Calculations on In2SSn [I-42d] with OFR2 yield a unit cell volume (16 atoms) of 488.5 Å³.